DFT results

Pd₃Pt₂Sb (Cmmm, No. 65) was studied in r²SCAN, where its ħω_p (intraband, unscreened) equals 4.65 eV, its lowest unscreened intraband plasma energy over electric-field directions equals 4.33 eV, its energy of the lowest plasmon mode equals 22.11 eV, its −ε′/ε″ (633 nm) equals 0.37, its solar absorptance αs (opaque) equals 35 % and its luminous transmittance of a 10 nm thick film equals 21 %. Y₃PtCu₃ (Imm2, No. 44) was studied in r²SCAN, where its ħω_p (intraband, unscreened) equals 3.85 eV, its lowest unscreened intraband plasma energy over electric-field directions equals 3.53 eV, its energy of the lowest plasmon mode equals 12.54 eV, its −ε′/ε″ (633 nm) equals 0.84, its solar absorptance αs (opaque) equals 37 % and its luminous transmittance of a 10 nm thick film equals 42 %.